Task: estimate the r2SCAN+rVV10 and r2SCAN result for LaKSiS₄ in No. 4.
Answer: C44 11.3 GPa, C55 15.7 GPa, C66 12.9 GPa, C15 -11.0 GPa, C25 1.2 GPa and C35 -0.1 GPa